Crystal  Symmetry  Theory  Calculated least direct gap [eV]  Calculated band gap with spin-orbit coupling [eV]
KBrO₂F₂  Cmcm  DFT-HSE06  5.98  5.96